According to DFT (PBEsol), As12Be3GeSi5Zn3 (P1, No. 1) has a unit cell volume (Z = 1) of 485.8 Å³.

According to r2SCAN meta-GGA, GaIn5Mg4 (P4/mmm, No. 123) has a unit cell volume of 225.4 Å³ and a number of formula units Z of 1.

At the DFT (PBEsol) level, La2CF2 (P-3m1) shows a unit cell volume (5 atoms) of 88.72 Å³ and a volume per atom of 17.74 Å³.

At the DFT (PBEsol) level, BaGe3Zn (I4mm, No. 107) shows a unit cell volume (Z = 2) of 218.4 Å³.

According to PBE+D3, alpha-Co2O4Si (remark: D3 may have made this false) has a unit cell volume (Z = 4) of 291.2 Å³.

At the r2SCAN+rVV10 level, InMoO4 (Cmmm) shows a unit cell volume (12 atoms) of 143.3 Å³.

According to r2SCAN meta-GGA, Li2O2 (P2_1/c, No. 14) has a unit cell volume (8 atoms) of 68.72 Å³.

At the r2SCAN+rVV10 level, MgPb2SnSe4 (C2/m) shows a unit cell volume of 421.4 Å³, a number of atoms in the cell of 16 and a volume per atom of 26.34 Å³.

According to DFT (PBE), Al3CrO6 (R3, No. 146) has a unit cell volume (hexagonal axes) of 271.8 Å³ and a number of formula units Z of 3.

According to DFT (PBEsol), Co5Cu3 (Pmm2, No. 25) has a unit cell volume of 85.98 Å³ and a number of atoms in the cell of 8.

According to r2SCAN meta-GGA, CoMgNi (Amm2, No. 38) has a unit cell volume (Z = 8) of 312.7 Å³.

At the r2SCAN meta-GGA level, Cs2O9Rb6Sb2 (C2/m, No. 12) shows a unit cell volume (Z = 2) of 920.4 Å³.